Computed values

| compound | space group | functional | result | measured |
|---|---|---|---|---|
| BaMgAu2 | Pnma | r2SCAN | distance to the convex hull 0.0 meV atom⁻¹; cohesive energy per atom 3.38 eV per atom; N(EF) 0.50 per eV per atom; Sommerfeld parameter γ from the bare DOS at EF 4.72 mJ/(mol K²); calculated density 8.68 g/cm³; formation energy with SOC -0.728 eV per atom | - |
| KNOF2 | Pnma, #62 | r2SCAN | constant-volume heat capacity at 50 K 33.5 J/(mol K); constant-volume heat capacity at 100 K 66.5 J/(mol K); constant-volume heat capacity at 200 K 94.5 J/(mol K); constant-volume heat capacity at 298 K 105.0 J/(mol K); constant-volume heat capacity at 600 K 114.5 J/(mol K); constant-volume heat capacity at 1000 K 119.5 J/(mol K) | - |
| pentacopper silicide (Cu5Si) | Cmmm, #65 | r2SCAN | distance to the convex hull 28 meV atom⁻¹; cohesive energy per atom 4.06 eV per atom; N(EF) 0.29 per eV per atom; Sommerfeld parameter γ from the bare DOS at EF 4.14 mJ/(mol K²); calculated density 8.29 g/cm³ | Cu5Si (γ, β-Mn type, P4132): density 7.94 g/cm³ |
| La2Ni4Ga3 | Cmce, #64 | r2SCAN | distance to the convex hull 78 meV atom⁻¹; cohesive energy per atom 4.36 eV per atom; N(EF) 0.71 per eV per atom; Sommerfeld parameter γ from the bare DOS at EF 15.03 mJ/(mol K²); calculated density 7.97 g/cm³ | - |
| Ba3Sb2S7 | C2/c, #15 | r2SCAN+rVV10 | constant-volume heat capacity at 50 K 108 J/(mol K); constant-volume heat capacity at 100 K 196 J/(mol K); constant-volume heat capacity at 200 K 260 J/(mol K); constant-volume heat capacity at 298 K 280 J/(mol K); constant-volume heat capacity at 600 K 294 J/(mol K); constant-volume heat capacity at 1000 K 298 J/(mol K) | - |
| rock-salt lead polonide (PbPo) | - | r2SCAN+rVV10 | phonon entropy at 50 K 34.6 J/(mol K); phonon entropy at 100 K 65.0 J/(mol K); phonon entropy at 200 K 98.4 J/(mol K); phonon entropy at 298 K 118.0 J/(mol K); phonon entropy at 600 K 152.8 J/(mol K); phonon entropy at 1000 K 178.2 J/(mol K) | - |
| Sc3CoGa3Ge2 | P-62m, #189 | PBEsol+DMFT | Sommerfeld parameter γ 6.687 mJ/(mol K²) | - |
| Sr2Pd3ZnAl4 | P-4m2 | r2SCAN | distance to the convex hull 49 meV atom⁻¹; cohesive energy per atom 3.81 eV per atom; N(EF) 0.51 per eV per atom; Sommerfeld parameter γ from the bare DOS at EF 12.1 mJ/(mol K²); calculated density 5.48 g/cm³ | - |